DFT results

r2SCAN+rVV10 predicts that Ba1 Bi1 F1 Zn1 (P4/nmm) has an energy above the hull (EAH) of 0.0 meV per atom, an atomization energy per atom of 3.76 eV/atom, a N(E$_F$) of 0.07 per eV per atom, a bare Sommerfeld coefficient of 0.72 mJ/(mol K²), a mass density of 7.28 g/cm³ and a ΔE$_f$ with SOC of -1.906 eV/atom.

r2SCAN gives PdPtS2 (Pmmm) a constant-volume heat capacity (Cv, 50 K) of 22.8 J/(mol K), a constant-volume heat capacity (Cv, 100 K) of 46.4 J/(mol K), a constant-volume heat capacity (Cv, 200 K) of 75.6 J/(mol K), a constant-volume heat capacity (Cv, 298 K) of 86.8 J/(mol K), a constant-volume heat capacity (Cv, 600 K) of 96.4 J/(mol K) and a constant-volume heat capacity (Cv, 1000 K) of 98.4 J/(mol K).

r2SCAN gives Pd12 Sr1 (I4/mmm) an energy above the hull (EAH) of 42 meV per atom, an atomization energy per atom of 4.06 eV/atom, a N(E$_F$) of 1.47 per eV per atom, a bare Sommerfeld coefficient of 45.2 mJ/(mol K²) and a mass density of 10.47 g/cm³.

r2SCAN predicts that In1 Pt1 Rh1 Ti1 (I$\bar{4}$m2) has an energy above the hull (EAH) of 25 meV per atom, an atomization energy per atom of 5.35 eV/atom, a N(E$_F$) of 0.23 per eV per atom, a bare Sommerfeld coefficient of 2.12 mJ/(mol K²), a mass density of 12.06 g/cm³ and a ΔE$_f$ with SOC of -0.785 eV/atom.

r2SCAN predicts that Ag1 Na2 O7 P2 (C2/c) has a phonon entropy at 50 K of 22 J/(mol K), a phonon entropy at 100 K of 68 J/(mol K), a phonon entropy at 200 K of 161 J/(mol K), a phonon entropy at 298 K of 236 J/(mol K), a phonon entropy at 600 K of 403 J/(mol K) and a phonon entropy at 1000 K of 544 J/(mol K).

r2SCAN predicts that Ni2Pd4As3 (Amm2) has an energy above the hull (EAH) of 32 meV per atom, an atomization energy per atom of 4.14 eV/atom, a N(E$_F$) of 0.60 per eV per atom, a bare Sommerfeld coefficient of 12.78 mJ/(mol K²) and a mass density of 9.82 g/cm³.

PBEsol+DMFT predicts that Fe3 Ga1 (Cmcm) has a coefficient of the T-linear term in the electronic heat capacity of 85.92 mJ/(mol K²).

r2SCAN predicts that Ru1 Zn3 (Pm$\bar{3}$m) has an energy above the hull (EAH) of 0.0 meV per atom, an atomization energy per atom of 2.85 eV/atom, a N(E$_F$) of 0.33 per eV per atom, a bare Sommerfeld coefficient of 3.12 mJ/(mol K²) and a mass density of 9.24 g/cm³.

PBEsol+DMFT gives Ag1 Pd1 Ta1 (I4mm) a coefficient of the T-linear term in the electronic heat capacity of 2.106 mJ/(mol K²).

r2SCAN gives F1 O4 Sb3 (P2$_1$/c) a phonon entropy at 50 K of 29.6 J/(mol K), a phonon entropy at 100 K of 75.2 J/(mol K), a phonon entropy at 200 K of 152.0 J/(mol K), a phonon entropy at 298 K of 212.0 J/(mol K), a phonon entropy at 600 K of 336.0 J/(mol K) and a phonon entropy at 1000 K of 434.4 J/(mol K).

r2SCAN gives Ti3Ni4Bi4 (I-42m) a constant-volume heat capacity (Cv, 50 K) of 77 J/(mol K), a constant-volume heat capacity (Cv, 100 K) of 169 J/(mol K), a constant-volume heat capacity (Cv, 200 K) of 239 J/(mol K), a constant-volume heat capacity (Cv, 298 K) of 257 J/(mol K), a constant-volume heat capacity (Cv, 600 K) of 270 J/(mol K) and a constant-volume heat capacity (Cv, 1000 K) of 273 J/(mol K).

a learned potential, harmonic, on a structure that the potential relaxed and DFT didn't gives RuB26N27 (Cm) a first phononic band gap edge ratio from a machine-learned interatomic potential (upper/lower, 1 when there is no gap) of 1.01, a MLIP zero-point energy E$_{ZPE}$ of 153.0 meV per atom and a vibrational entropy at 298 K by a learned potential of 405 J/(mol K).

PBEsol+DMFT gives Co3 Ni1 Pd2 Pt2 (I$\bar{4}$m2) ((100) in-plane biaxial strain of -1.5%) a coefficient of the T-linear term in the electronic heat capacity of 242.08 mJ/(mol K²).

r2SCAN predicts that Sc3RhO (Cmcm) has an energy above the hull (EAH) of 24 meV per atom, an atomization energy per atom of 5.78 eV/atom, a N(E$_F$) of 0.80 per eV per atom, a bare Sommerfeld coefficient of 9.45 mJ/(mol K²) and a mass density of 5.24 g/cm³.

r2SCAN, harmonic, at constant volume gives B1 Cu2 Dy1 S4 (P3$_1$21) (element: Dy) a harmonic heat capacity C$_V$ at 298 K (r2SCAN) of 168.8 J/(mol K).

PBEsol+DMFT gives Cu1 Ir2 Pt1 (P4/mmm) a coefficient of the T-linear term in the electronic heat capacity of 8.896 mJ/(mol K²).

r2SCAN gives Cu3 Pd1 Zr4 (Pmm2) an energy above the hull (EAH) of 41 meV per atom, an atomization energy per atom of 5.08 eV/atom, a N(E$_F$) of 0.73 per eV per atom, a bare Sommerfeld coefficient of 13.84 mJ/(mol K²) and a mass density of 7.67 g/cm³.

r2SCAN gives stannite Cu$_2$ZnSnSe$_4$ an energy above the hull (EAH) of 9 meV per atom, an atomization energy per atom of 3.30 eV/atom, a N(E$_F$) of 0.004 per eV per atom, a bare Sommerfeld coefficient of 0.072 mJ/(mol K²), a mass density of 5.63 g/cm³ and a ΔE$_f$ with SOC of -0.469 eV/atom. In experiments on Cu2ZnSnSe4 (I-42m), the density is 5.67 g/cm³ (stannite, 298 K). In experiments on Cu2ZnSnSe4 (I-4), the formation enthalpy is -391.91 kJ/mol (298 K, calorimetry from elements).

PBEsol+DMFT predicts that Mo1 O6 Rb1 Se1 (P312) (+3% [11$\bar{2}$0] uniaxial strain, lateral dimensions fixed) has a coefficient of the T-linear term in the electronic heat capacity of 5.355 mJ/(mol K²).

PBEsol+DMFT gives La3 O7 Pd2 (I4/mmm) a coefficient of the T-linear term in the electronic heat capacity of 10.97 mJ/(mol K²).

r2SCAN gives Ag2 O7 P2 (C2/c) a constant-volume heat capacity (Cv, 50 K) of 44 J/(mol K), a constant-volume heat capacity (Cv, 100 K) of 88 J/(mol K), a constant-volume heat capacity (Cv, 200 K) of 148 J/(mol K), a constant-volume heat capacity (Cv, 298 K) of 186 J/(mol K), a constant-volume heat capacity (Cv, 600 K) of 240 J/(mol K) and a constant-volume heat capacity (Cv, 1000 K) of 261 J/(mol K).

r2SCAN predicts that Y3SiSe2 (Immm) has an energy above the hull (EAH) of 0.0 meV per atom, an atomization energy per atom of 5.43 eV/atom, a N(E$_F$) of 0.28 per eV per atom, a bare Sommerfeld coefficient of 3.96 mJ/(mol K²) and a mass density of 5.12 g/cm³.

r2SCAN gives Bi1 O8 P2 Y1 (I$\bar{4}$m2) a constant-volume heat capacity (Cv, 50 K) of 32 J/(mol K), a constant-volume heat capacity (Cv, 100 K) of 89 J/(mol K), a constant-volume heat capacity (Cv, 200 K) of 160 J/(mol K), a constant-volume heat capacity (Cv, 298 K) of 203 J/(mol K), a constant-volume heat capacity (Cv, 600 K) of 262 J/(mol K) and a constant-volume heat capacity (Cv, 1000 K) of 284 J/(mol K).

LDA predicts that Ru has a third-law entropy at 298.15 K of 27.22 J/(mol K). Experimentally, it has a standard entropy of 28.53 J/(mol K) (hcp, 298 K).

PBEsol predicts that Ti2MoIr (Fm-3m) has a lowest zone-center optical phonon frequency (negative if imaginary) of 176.4 cm^-1, an average linear thermal expansion coefficient at 300 K of 6.676 ×10⁻⁶ K⁻¹, an average Grüneisen parameter at 300 K of 1.720, an isobaric heat capacity C$_p$ at T = 300 K of 94.64 J/(mol K) and a third-law entropy at 298.15 K of 114.32 J/(mol K).

r2SCAN predicts that Ga4 Sr1 (I4/mmm) has an energy above the hull (EAH) of 0.0 meV per atom, an atomization energy per atom of 3.11 eV/atom, a N(E$_F$) of 0.18 per eV per atom, a bare Sommerfeld coefficient of 2.10 mJ/(mol K²) and a mass density of 5.82 g/cm³.

r2SCAN, quasi-harmonic to first order, at constant pressure, with the electrons' part, if any gives Cr2ZrVO6 (R3) a constant-pressure heat capacity C$_p$ at 300 K computed with the r2SCAN functional of 189 J/(mol K).

PBEsol+DMFT predicts that ZrNi4Sn (F-43m) (on the lattice of ZrNi4Zn) has a coefficient of the T-linear term in the electronic heat capacity of 19.212 mJ/(mol K²).

r2SCAN predicts that Mn1 N6 Np3 (Cmc2$_1$) has an energy above the hull (EAH) of 42 meV per atom, an atomization energy per atom of 5.75 eV/atom, a N(E$_F$) of 0.33 per eV per atom, a bare Sommerfeld coefficient of 7.8 mJ/(mol K²), a mass density of 10.45 g/cm³ and a ΔE$_f$ with SOC of -1.258 eV/atom.

r2SCAN predicts that amorphous Co71P17Nb12 (remark: a learned potential made the glass) has a S$_{vib}$ at T = 300 K of 3.48 k_B per atom and a zero-point vibrational energy (ZPVE) of 39.0 meV per atom.

r2SCAN+rVV10 predicts that Ba4 Ge1 I2 S1 (P2/m) has an energy above the hull (EAH) of 15 meV per atom, an atomization energy per atom of 4.05 eV/atom, a N(E$_F$) of 0.06 per eV per atom, a bare Sommerfeld coefficient of 1.20 mJ/(mol K²), a mass density of 4.67 g/cm³ and a ΔE$_f$ with SOC of -1.672 eV/atom.

PBEsol gives stannite Cu2CdGeSe4 (I-42m) a lowest zone-center optical phonon frequency (negative if imaginary) of 42.53 cm^-1, an average linear thermal expansion coefficient at 300 K of 7.030 ×10⁻⁶ K⁻¹, an average Grüneisen parameter at 300 K of 0.798, an isobaric heat capacity C$_p$ at T = 300 K of 191.04 J/(mol K) and a third-law entropy at 298.15 K of 309.60 J/(mol K).